Calculations on Ba<sub>8</sub>CoNb<sub>6</sub>O<sub>24</sub> [P-3m1] with r²SCAN+U yield a nearest neighbours (Nb–O) of 1.84 Å, a nearest neighbours (Co–O) of 2.14 Å and a nearest neighbours (Ba–O) of 2.72 Å.
Calculations on Zr<sub>3</sub>Ti<sub>2</sub>Co<sub>4</sub> [C2/m] with r2SCAN yield a states at the Fermi level per eV per atom of its element (Zr 4d) of 0.71, a states at the Fermi level per eV per atom of its element (Ti 3d) of 0.61 and a states at the Fermi level per eV per atom of its element (Co 3d) of 0.48.